Compound & Space group & Theory & Remark & Result \\
\hline
tetragonal Ti$_{2}$MnRh$_{2}$PdGa$_{2}$ & P$\bar{4}$m2 & r2SCAN meta-GGA & - & volume of the unit cell (Z = 1) 110.2 Å³ \\
orthorhombic SrCu$_{2}$O$_{3}$ & Cmmm & DFT (PBEsol) & - & volume of the unit cell 156.1 Å³; number of formula units Z 2 \\
rhombohedral TiSeHI & R3m & HSE06+D3 & - & volume of the unit cell (hexagonal axes) 219.4 Å³; number of atoms in the cell 12; volume per atom 18.28 Å³ \\
monoclinic Mg$_{2}$SiGeO$_{6}$ & Cm & DFT (PBEsol) & - & volume of the unit cell 209.6 Å³; number of atoms in the cell 20 \\
monoclinic K$_{3}$BaCu$_{7}$S$_{6}$ & C2/m & r2SCAN meta-GGA & - & volume of the unit cell 725.6 Å³; number of atoms in the cell 34 \\
monoclinic Ni$_{3}$RhSb$_{8}$ & P2/m & r2SCAN meta-GGA & - & volume of the unit cell 257.9 Å³; number of atoms in the cell 12 \\
hexagonal Hf$_{3}$Ni$_{2}$PdAl$_{3}$ & P$\bar{6}$2m & r2SCAN meta-GGA & - & volume of the unit cell (Z = 1) 144.9 Å³ \\
rock-salt strontium monoselenide & Fm$\bar{3}$m & r2SCAN meta-GGA & - & volume of the unit cell (8 atoms) 246.9 Å³ \\
orthorhombic BaAg$_{3}$Al$_{2}$ & Cmcm & r2SCAN meta-GGA & - & volume of the unit cell 537.4 Å³; number of atoms in the cell 24 \\
hexagonal Co$_{2}$Ni$_{2}$InSb & P$\bar{6}$m2 & SevenNet-0 (machine-learned potential) & not the ground state & volume of the unit cell (Z = 1) 83.72 Å³ \\
wurtzite CdS & P63mc & HSE06+D3 & - & volume of the unit cell 98.04 Å³; number of formula units Z 2 \\
rhombohedral ZnGa$_{2}$SnO$_{6}$ & R3 & HSE06 hybrid DFT & - & volume of the unit cell (hexagonal axes) 314.4 Å³; number of atoms in the cell 30; volume per atom 10.48 Å³ \\